First-principles data

CaGeSe2 [P4/mmm]
functional: r2SCAN meta-GGA
elastic constant C11: 107 GPa
elastic constant C12: 45.9 GPa
elastic constant C13: 17.9 GPa
elastic constant C33: 133 GPa
elastic constant C44: 22.5 GPa
elastic constant C66: 61.1 GPa

YCu2GaAl [Imm2]
functional: r2SCAN meta-GGA
interband part of Im ε(ω) at a photon energy of 3 eV: 11
interband part of Im ε(ω) at a photon energy of 5 eV: 8.4

Cs5PtO2Se [P4/mmm]
functional: r2SCAN+rVV10
size of the spin moment per platinum atom with spin-orbit interaction included: 0.37 μB
size of the spin moment per oxygen atom with spin-orbit interaction included: 0.20 μB

Ag3AsS4 [Pmn21]
functional: r2SCAN meta-GGA
remark: signs depend on the cell's orientation
r33^el: 4.20 pm/V
r23^el: -2.44 pm/V
r42^el: -2.38 pm/V
r13^el: -0.69 pm/V
r51^el: -0.66 pm/V

2H-Ge
functional: r2SCAN meta-GGA
lowest Γ-point phonon frequency excluding acoustic modes (imaginary reported as negative): 58.52 1/cm

MgAsSe3 [R-3]
functional: HSE06 hybrid DFT
calculated band gap of the monolayer: 2.41 eV

C15H12ClN3O4 [Cc]
functional: r2SCAN+rVV10
E above hull: 389 meV/atom
cohesive energy: 5.00 eV per atom
calculated density: 1.62 g/cm³

Cu3GeO4 [I-42m]
functional: r2SCAN+U
heat of formation: -1.03 eV per atom

ordered Mg0.25Cd0.5Zn0.25Te [I-4]
functional: r2SCAN meta-GGA
magnetization M: 0.00 Bohr magnetons per atom

Ti6RhPd5 [Immm]
functional: r2SCAN meta-GGA
remark: metallic, and in good metals electrons carry most of the heat
bulk-to-shear modulus ratio: 2.70
longitudinal sound velocity: 5.54 km/s
transverse sound velocity: 2.76 km/s
average sound speed v_avg: 3.09 km/s
Debye temperature θD: 371 K
glass limit of κ_lat: 1.0 W/m-K

TiV5Ga2 [P-4m2]
functional: r2SCAN meta-GGA
zz component of the Ti electric-field-gradient tensor in its principal axis system: -1.45 ×10²¹ V/m²
asymmetry parameter of the electric field gradient at Ti: 0.42
absolute value of the nuclear quadrupole coupling constant of titanium: 8.63 MHz
highest zero-field quadrupole resonance frequency of the Ti nuclei: 1.82 MHz
zz component of the Ga electric-field-gradient tensor in its principal axis system: 0.95 ×10²¹ V/m²
asymmetry parameter of the electric field gradient at Ga: 0.91

GaMo3Te3 [P63/m]
functional: r2SCAN+rVV10
average volume per atom: 24.1 Å3/atom